ScHf3N4 [Pm-3m] by linear response in r2SCAN -> EPC constant λ 0.61